Calculated properties

BiBO3 (P2_1/c)
functional: AMSET without the carriers' screening of phonons (r2SCAN's bands fitted to HSE06's, with spin-orbit coupling)
Fröhlich scattering fraction for holes in the impurity-free crystal at 600 K: 98 %
ratio of the maximum p-type power factor along the best axis to the worst-axis power factor at the same carrier concentration (AMSET, 600 K): 2.8
peak thermoelectric power factor (PF) for holes along the most favorable axis calculated with AMSET at 600 K: 2.2 μW/(cm K²)
AMSET electrical conductivity at 600 K for a hole concentration of 10¹⁹ cm⁻³: 4 S/cm
hole drift mobility μ computed using AMSET at a carrier density of 10¹⁹ cm⁻³ and 600 K: 2 cm²/(V s)